Simulation summary

| compound | symmetry | method | result |
|---|---|---|---|
| AlCr4SiC2 | P-6m2 | r2SCAN | Vzz(C) 0.58 ×10²¹ V/m²; asymmetry parameter η of the C EFG tensor 0.42 |
| SnZr6N | R-3 | r2SCAN | Vzz(Zr) -6.32 ×10²¹ V/m²; asymmetry parameter η of the Zr EFG tensor 0.88; Zr quadrupolar coupling constant CQ (absolute value) 26.9 MHz; highest Zr NQR frequency 7.25 MHz; Vzz(Sn) 6.03 ×10²¹ V/m²; asymmetry parameter η of the Sn EFG tensor 0.00 |
| C9H6O4Zn | P21/c | r²SCAN+rVV10 | Vzz(Zn) -4.11 ×10²¹ V/m²; asymmetry parameter η of the Zn EFG tensor 0.28; Zn quadrupolar coupling constant CQ (absolute value) 12.1 MHz; highest Zn NQR frequency 3.58 MHz |
| SrO | P6_3/mmc | r2SCAN | Vzz(Sr) -1.59 ×10²¹ V/m²; asymmetry parameter η of the Sr EFG tensor 0.00; Sr quadrupolar coupling constant CQ (absolute value) 11.7 MHz; highest Sr NQR frequency 1.95 MHz; Vzz(O) -0.71 ×10²¹ V/m²; asymmetry parameter η of the O EFG tensor 0.00 |
| BaPd5Si3 | Cmcm | r2SCAN | Vzz(Ba) 5.93 ×10²¹ V/m²; asymmetry parameter η of the Ba EFG tensor 0.46; Ba quadrupolar coupling constant CQ (absolute value) 33.9 MHz; highest Ba NQR frequency 17.5 MHz |
| Al2Rh4CrSc | P4/mmm | r2SCAN | Vzz(Sc) -0.02 ×10²¹ V/m²; Vzz(Cr) 0.98 ×10²¹ V/m²; asymmetry parameter η of the Cr EFG tensor 0.75; Cr quadrupolar coupling constant CQ (absolute value) 3.55 MHz; highest Cr NQR frequency 1.94 MHz; Vzz(Rh) -1.20 ×10²¹ V/m² |
| MnRh2IrO8 | Cmmm | r²SCAN+U | Vzz(Mn) -4.76 ×10²¹ V/m²; Mn quadrupolar coupling constant CQ (absolute value) 38.0 MHz; highest Mn NQR frequency 10.6 MHz; Vzz(Rh) -5.50 ×10²¹ V/m² |
| MnNbY2Si2 | P-4m2 | r2SCAN | Vzz(Mn) 3.49 ×10²¹ V/m²; asymmetry parameter η of the Mn EFG tensor 0.00; Mn quadrupolar coupling constant CQ (absolute value) 27.8 MHz; highest Mn NQR frequency 8.35 MHz; Vzz(Si) -1.43 ×10²¹ V/m²; asymmetry parameter η of the Si EFG tensor 0.80 |
| K4Ti2(O2)2F8·H2O | C2/c | r2SCAN | Vzz(Ti) 1.38 ×10²¹ V/m²; asymmetry parameter η of the Ti EFG tensor 0.98; Ti quadrupolar coupling constant CQ (absolute value) 8.23 MHz; highest Ti NQR frequency 1.58 MHz; Vzz(H) 3.83 ×10²¹ V/m²; asymmetry parameter η of the H EFG tensor 0.10 |